Calculated properties

Compound	Space group	Theory	Result
P₅Sr₈Te	I4̄	r2SCAN+rVV10	cell volume V 813.4 Å³; number of formula units Z 2; volume per atom 29.05 Å³
Ga₃PSb₂	F222	PBE	cell volume V (24 atoms) 641.8 Å³; volume per atom 26.74 Å³
MoN₂	P6₃/mmc	r2SCAN	cell volume V (Z = 2) 56.87 Å³; volume per atom 9.478 Å³
Ru2Co2PtNi	P4/mmm	PET-OMat-S (machine-learned potential)	cell volume V (6 atoms) 76.63 Å³